Formula & Space group & Functional & Result \\
\hline
Ba$_{2}$AgZn$_{3}$Al$_{4}$ & P$\bar{4}$m2, tetragonal & DFT-r2SCAN & hull distance 52 meV atom⁻¹; atomisation energy per atom 2.81 eV per atom; total DOS at the Fermi energy 0.48 per eV per atom; band-structure Sommerfeld coefficient γ$_{band}$ 11.3 mJ/(mol K²); mass density 5.00 g/cm³ \\
CoNiAs & P4/nmm, tetragonal & PBEsol+DMFT & electronic heat capacity coefficient 2.508 mJ/(mol K²) \\
Y$_{2}$O$_{2}$(O$_{2}$) & C2/m, monoclinic & a learned potential, harmonic, on a structure that the potential relaxed and DFT didn't & ω$_{upper}$/ω$_{lower}$ of the lowest phonon gap (MLIP, 1 if none) 1.42; vibrational zero-point energy calculated with a machine learning force field 65.9 meV atom⁻¹; S$_{vib}$ (298 K, MLIP) 109.8 J/(mol K) \\
Sc$_{4}$HfNi$_{5}$ & P4/mmm, tetragonal & DFT-r2SCAN & hull distance 16 meV atom⁻¹; atomisation energy per atom 5.03 eV per atom; total DOS at the Fermi energy 0.69 per eV per atom; band-structure Sommerfeld coefficient γ$_{band}$ 16.3 mJ/(mol K²); mass density 6.90 g/cm³; formation enthalpy with spin-orbit coupling -0.459 eV per atom \\
IrCo$_{2}$Al$_{3}$ & Cmmm, orthorhombic & PBEsol+DMFT & electronic heat capacity coefficient 7.482 mJ/(mol K²) \\
Mg$_{30}$AlVO$_{32}$ & P4/mmm, tetragonal & r²SCAN+U & hull distance 58 meV atom⁻¹; total DOS at the Fermi energy 0.03 per eV per atom; band-structure Sommerfeld coefficient γ$_{band}$ 3.8 mJ/(mol K²); mass density 3.64 g/cm³ \\
SrAuAs & P63/mmc & PET-OMAD-S (machine-learned potential) & entropy at 298.15 K 132.72 J/(mol K) \\
La$_{2}$CuZn$_{3}$Al$_{4}$ & P$\bar{4}$m2, tetragonal & DFT-r2SCAN & hull distance 30 meV atom⁻¹; atomisation energy per atom 3.52 eV per atom; total DOS at the Fermi energy 0.35 per eV per atom; band-structure Sommerfeld coefficient γ$_{band}$ 8.3 mJ/(mol K²); mass density 5.46 g/cm³ \\